Computed values

[revTPSS] BaF₄Mg (Cmc2₁, orthorhombic): volume of the unit cell = 354.5 Å³, number of atoms in the cell = 24
[PET-OMAD-S (machine-learned potential)] Zr2Mg (I4/mmm): volume of the unit cell (6 atoms) = 133.2 Å³, volume per atom = 22.19 Å³
[EAM (force field)] CuFePd₂ (P4/mmm, tetragonal) (remark: doubtful: it relaxed to a cell whose proportions differ from the given one's by over 8%): cell volume = 53.62 Å³, number of formula units Z = 1
[r2SCAN+rVV10] AlGaNa₂Te₄ (I-42m, tetragonal): unit cell volume = 457.0 Å³, number of atoms in the cell = 16
[MACE-MPA-0 (machine-learned potential)] CoPtZr₂ (Pmc2₁, orthorhombic): unit-cell volume (8 atoms) = 143.9 Å³
[SevenNet-0 (machine-learned potential)] OSSr₂ (R-3m, rhombohedral): cell volume (hexagonal axes, Z = 3) = 271.9 Å³
[HSE06+D3] LaBiO2I2 (P4mm): conventional cell volume (Z = 1) = 155.4 Å³
[PBE0] AlO₃Sc perovskite (Pnma, orthorhombic): cell volume (20 atoms) = 185.0 Å³
[r2SCAN-L] Ag₂AlPd₂ (Fmmm, orthorhombic): unit-cell volume (20 atoms) = 316.3 Å³
[r²SCAN] Pd₂PrSi₂ (I4/mmm, tetragonal): unit-cell volume (10 atoms) = 178.9 Å³, volume per atom = 17.89 Å³
[r²SCAN] AcHfO₃ (Pm-3m, cubic): cell volume = 72.10 Å³, number of atoms in the cell = 5
[r2SCAN+rVV10] Al₂Cl₇Cu (C2, monoclinic): volume of the conventional unit cell = 483.2 Å³, number of formula units Z = 2
[HSE06+D3] MoSe2 (P-6m2): unit-cell volume = 186.5 Å³, number of atoms in the cell = 9
[LDA] RbKZn2Bi2 (P-3m1): conventional cell volume = 193.6 Å³, number of formula units Z = 1
[GGA-PBE] InAl2Sb3 (P3m1): cell volume V = 192.3 Å³, number of atoms in the cell = 6
[LDA] cubic CaO₃Ti: cell volume V = 54.95 Å³, number of formula units Z = 1, volume per atom = 10.99 Å³
[PET-OMat-S (machine-learned potential)] Li₂MoO₆Ti (Pmm2, orthorhombic): unit cell volume (10 atoms) = 124.5 Å³
[r²SCAN] ordered Ta₀.₅Nb₀.₅N (Cm, monoclinic): volume of the unit cell = 208.7 Å³, number of atoms in the cell = 16, volume per atom = 13.04 Å³
[PET-OMAD-S (machine-learned potential)] AsB₂P (P-4m2, tetragonal): conventional cell volume (4 atoms) = 50.23 Å³, volume per atom = 12.56 Å³
[GGA-PBEsol] FeK₂O₃ (Cmcm, orthorhombic): conventional cell volume = 424.4 Å³, number of atoms in the cell = 24, volume per atom = 17.68 Å³
[GGA-PBEsol] B₈Ce₁₅N₂₅ (R-3c, rhombohedral): cell volume V (hexagonal axes) = 3482 Å³, number of atoms in the cell = 288, volume per atom = 12.09 Å³
[HISS] La₂Ni₂O₇ (Fd-3m, cubic): unit cell volume = 1035 Å³, number of atoms in the cell = 88, volume per atom = 11.76 Å³
[GGA-PBE] Pd2B (Pnnm): cell volume V = 77.46 Å³, number of atoms in the cell = 6
[GGA-PBE] rock-salt AlN: unit cell volume = 67.81 Å³, number of atoms in the cell = 8